1. Sn2Si2CGe3 (#38): SevenNet-0 (machine-learned potential) (remark: doubtful: it relaxed to a cell whose proportions differ from the given one's by over 8%) cell volume V 356.0 Å³, number of formula units Z 2, volume per atom 22.25 Å³
2. π-GdBO3 (#15): DFT (r2SCAN) cell volume V 679.2 Å³, number of formula units Z 12, volume per atom 11.32 Å³
3. CuNi5Al2 (I4/mmm): DFT-PBEsol unit cell volume (16 atoms) 176.4 Å³, volume per atom 11.02 Å³
4. KV4O10 (#63): vdW-DF3-opt2 conventional cell volume (Z = 4) 786.0 Å³
5. MoCl (#166): vdW-DF-C09 cell volume (hexagonal axes) 203.9 Å³, number of formula units Z 6, volume per atom 16.99 Å³
6. Ni4Co4Si3Ge (Pm): PET-OMat-S (machine-learned potential) cell volume V 132.3 Å³, number of atoms in the cell 12
7. SnGeTe2 (#6): PET-OMat-S (machine-learned potential) cell volume 125.4 Å³, number of formula units Z 1
8. Hf2Ti2AlN3 (#164): PET-OMat-S (machine-learned potential) unit cell volume (16 atoms) 202.2 Å³
9. double perovskite Ba2InTaO6: DFT-PBE unit cell volume 587.2 Å³, number of formula units Z 4, volume per atom 14.68 Å³
10. Np2Ni3Si (P63/mmc): DFT (r2SCAN) unit cell volume (12 atoms) 182.0 Å³
11. Cs2Hg6S7 (P42nm): r2SCAN+D4 unit cell volume 828.9 Å³, number of atoms in the cell 30
12. VSbO5 (#15): hybrid DFT (HSE06) unit-cell volume (Z = 4) 404.3 Å³
13. SrY2ZnO5 (P4/ncc): DFT (r2SCAN) unit cell volume 470.9 Å³, number of atoms in the cell 36
14. PtTe2 (#205): SCAN unit cell volume (12 atoms) 283.8 Å³, volume per atom 23.65 Å³
15. IrPt (#166): DFT (LDA) unit-cell volume (hexagonal axes) 86.42 Å³, number of atoms in the cell 6
16. ScAlO3 (#194): DFT (r2SCAN) cell volume V 103.5 Å³, number of formula units Z 2
17. Zn3Bi2S2Cl8 (#12): DFT (LDA) unit cell volume 653.4 Å³, number of atoms in the cell 30
18. CaO2 (#15): MACE-MPA-0 (machine-learned potential) volume of the conventional unit cell (Z = 4) 155.1 Å³
19. GeS2 (#88): hybrid DFT (HSE06) unit cell volume 3811 Å³, number of atoms in the cell 60
20. Ba2Ni5Ge4 (#12): DFT-PBEsol unit cell volume (Z = 2) 408.2 Å³, volume per atom 18.55 Å³
21. ErCuZn2O4 (#164): DFT (r2SCAN) volume of the unit cell 105.4 Å³, number of formula units Z 1, volume per atom 13.18 Å³
22. NaV2HO2 (#164): DFT (r2SCAN) cell volume V 52.62 Å³, number of formula units Z 1
23. Rb2TiF6 (#225): hybrid DFT (HSE06) cell volume (Z = 4) 663.6 Å³
24. Ni3As (I-4): DFT-PBEsol unit cell volume (Z = 8) 369.6 Å³, volume per atom 11.55 Å³
25. MoPO4 (Amm2): DFT-PBE unit cell volume 270.5 Å³, number of atoms in the cell 24
26. MnP-type NiSi (Pnma): DFT (LDA) conventional cell volume (8 atoms) 92.67 Å³
27. Zr2WAl2 (#127): PET-MAD-S 1.6 (machine-learned potential) unit cell volume 184.6 Å³, number of formula units Z 2
28. LiTaO3 (#127): SevenNet-0 (machine-learned potential) conventional cell volume (10 atoms) 116.1 Å³
29. Ca2MgNAs (#123): WC unit-cell volume 94.72 Å³, number of atoms in the cell 5
30. ZrMo2O6 (#14): DFT (r2SCAN) unit cell volume 412.6 Å³, number of atoms in the cell 36
31. NaBiPb2O6 (#12): hybrid DFT (HSE06) unit-cell volume 339.0 Å³, number of atoms in the cell 20, volume per atom 16.95 Å³
32. ThCuGeP (#129): DFT (r2SCAN) volume of the unit cell 153.7 Å³, number of atoms in the cell 8